First-principles data

SnPbO3 in #148
functional: derived from AMSET without the carriers' screening of phonons (r2SCAN's bands fitted to HSE06's, with spin-orbit coupling), and from the phonons' Boltzmann equation (r2SCAN+rVV10)
maximum n-type thermoelectric figure of merit at 900 K (κ_L scaled from 300 K): 0.21